TiW2Nb2Ta in #65 by r²SCAN+SOC → unit cell volume (Z = 2) 204.8 Å³
Au6GeBi2 in #164 by PET-OMat-S (machine-learned potential) (remark: doubtful: it relaxed to a cell whose proportions differ from the given one's by over 8%) → unit cell volume 191.0 Å³, number of atoms in the cell 9